First-principles data

SZr2 [P6_3/mmc] by r²SCAN => unit-cell volume 122.6 Å³, number of atoms in the cell 6
CmB2C2 [P4/mbm] by r²SCAN => cell volume V (10 atoms) 107.4 Å³
CsCu2S4V [P222_1] by r2SCAN+rVV10 => volume of the conventional unit cell (16 atoms) 415.2 Å³, volume per atom 25.95 Å³
CoPd2Ni [Cm] by GGA-PBE => unit cell volume (8 atoms) 106.2 Å³